GdSi (Pnma, #62) by PBEsol (remark: in its own antiferromagnetic order) → magnetic moment per formula unit 0.00 μB
MnPt3Ga2 (P-3m1, #164) by LDA (remark: not the ground state) → total spin moment 3.60 μB per formula unit
Cs2SrHfO4 (C222_1, #20) by r2SCAN → total magnetic moment per formula unit 0.00 μB
SrZnOTe (P6_3mc, #186) by HSE06 → total spin moment 0.00 μB per formula unit
CsBa2Nb3O10 (P4/mmm) by r2SCAN → magnetic moment per formula unit 0.00 μB
LiBiMnO4 (Imma, #74) by PBE+U → net magnetic moment 0.00 μB/formula unit
Sc5Nb3Fe6Be9Al (R3m, #160) by r2SCAN → total spin moment per formula unit 7.67 μB
Ba5SrO2(CO4)2 (Pmc2_1, #26) by r2SCAN → net magnetic moment 0.00 μB/formula unit
CoRh (P4/mmm, #123) by SCAN → net moment per formula unit 2.08 μB
Hf5FeSb2 (I4/mcm, #140) by r2SCAN → total spin moment 2.57 μB/formula unit
InSbTe3 (Cmc2_1, #36) by r²SCAN+rVV10 → total magnetic moment per formula unit 0.00 μB
Sr2Rh5Cu5 (Pmmm, #47) by r2SCAN → net magnetic moment 0.00 μB per formula unit
Co3P (P4/nmm, #129) by PBEsol (remark: the magnetic order is undecided) → total spin moment 1.73 μB per formula unit
Na2CoFeO4 (P-3m1, #164) by r2SCAN (remark: another spin order may be lower) → total spin moment 6.38 μB per formula unit
ZnGaON (P3m1, #156) by r²SCAN+rVV10 → net moment per formula unit 0.00 μB
VSn2S2Se4 (Cm, #8) by TM (remark: another spin order may be lower) → magnetic moment 0.99 μB/formula unit
NiAlO3 (P-1, #2) by r2SCAN → net moment per formula unit 0.00 μB
Na2Mg3Pb2 (Ibam, #72) by r2SCAN → magnetic moment 0.00 μB/formula unit
Sn2Nb2O7 (C2/c, #15) by r²SCAN+rVV10 → total magnetic moment 0.00 μB per formula unit
WBe12 (I4/mmm, #139) by r2SCAN → magnetic moment per formula unit 0.00 μB
KNa4Cu3F12 (Im-3, #204) by r2SCAN → total magnetic moment 2.0 μB per formula unit
Cs3Bi2 (C2/c, #15) by r²SCAN+rVV10 → total magnetic moment per formula unit 1.0 μB
La2BiS5 (P21/c) by r²SCAN+rVV10 → total spin moment 0.00 μB per formula unit
spinel Co3S4 by r2SCAN → total magnetic moment per formula unit 0.00 μB